DFT results

Fe₂CoNi (I4/mmm) was studied in EAM (force field), where its cell volume V (8 atoms) equals 90.94 Å³.

AgInTe₂ (R3̄m) was studied in PBEsol, where its cell volume V (hexagonal axes, 12 atoms) equals 312.5 Å³.

Within PW91, Ag₂InGaSe₄ (Ama2) is found to have a cell volume V of 902.4 Å³, a number of formula units Z of 4 and a volume per atom of 28.20 Å³.

Within PBEsol, Cr₃NiSi₄ (R3) is found to have a cell volume V (hexagonal axes, Z = 3) of 277.9 Å³ and a volume per atom of 11.58 Å³.

Within Hartree-Fock, Sr₂AlNbO₆ (I4/m) (remark: doubtful) is found to have a cell volume V (Z = 2) of 236.7 Å³ and a volume per atom of 11.83 Å³.

NbWCo₂ (Cmmm) was studied in r2SCAN, where its cell volume V (8 atoms) equals 110.6 Å³ and its volume per atom equals 13.82 Å³.

BiNbO₄ (Cmc2₁) was studied in MACE-MPA-0+D3(BJ) (machine-learned potential), where its cell volume V equals 334.8 Å³ and its number of formula units Z equals 4.

Within PBE, Nb5Au2Si (I4/mcm) is found to have a cell volume V (32 atoms) of 557.8 Å³ and a volume per atom of 17.43 Å³.